| Formula | Symmetry | Functional | Result |
|---|---|---|---|
| Ba2InO3F | P4/nmm, #129 | DFT (r2SCAN) | % change in a per 1% change in cell volume 0.29; Δc/c0 in percent at a ΔV/V0 of 1% 0.42 |
| ordered Hg0.2Cd0.8S | R3m, #160 | r²SCAN+rVV10 | % change in a per 1% change in cell volume 0.33; Δc/c0 in percent at a ΔV/V0 of 1% 0.34 |
| tungstenite (WS2) | P63/mmc, #194 | r²SCAN+rVV10 | % change in a per 1% change in cell volume 0.07; Δc/c0 in percent at a ΔV/V0 of 1% 0.86 |
| nevskite (BiSe) | P-3m1, #164 | r²SCAN+rVV10 | % change in a per 1% change in cell volume 0.13; Δc/c0 in percent at a ΔV/V0 of 1% 0.74 |
| ordered Mg0.4Cd0.2Zn0.4Te | I-4m2, #119 | r²SCAN+rVV10 | % change in a per 1% change in cell volume 0.35; Δc/c0 in percent at a ΔV/V0 of 1% 0.29 |
| europium copper germanide EuCu2Ge2 | I4/mmm, #139 | DFT (r2SCAN) | % change in a per 1% change in cell volume 0.35; Δc/c0 in percent at a ΔV/V0 of 1% 0.30 |
| ordered Mg0.5Zn0.5Te | P-4m2, #115 | r²SCAN+rVV10 | % change in a per 1% change in cell volume 0.36; Δc/c0 in percent at a ΔV/V0 of 1% 0.29 |
| B-Ta2O5 | - | DFT (r2SCAN) | % change in a per 1% change in cell volume 0.21; percent change in lattice parameter b per 1% change in volume 0.35; Δc/c0 in percent at a ΔV/V0 of 1% 0.31 |
| mercury beryllium telluride Hg3BeTe4 | I-42m, #121 | r²SCAN+rVV10 | % change in a per 1% change in cell volume 0.33; Δc/c0 in percent at a ΔV/V0 of 1% 0.34 |
| CaCN2 | R-3m, #166 | DFT (r2SCAN) | % change in a per 1% change in cell volume 0.46; Δc/c0 in percent at a ΔV/V0 of 1% 0.09 |
| Bi2O2(SO4) | C2/c | DFT (r2SCAN) | % change in a per 1% change in cell volume 0.16; percent change in lattice parameter b per 1% change in volume 0.50; Δc/c0 in percent at a ΔV/V0 of 1% 0.33 |
| MoPt2-type VNi2 | - | DFT (r2SCAN) | % change in a per 1% change in cell volume 0.39; percent change in lattice parameter b per 1% change in volume 0.26; Δc/c0 in percent at a ΔV/V0 of 1% 0.35 |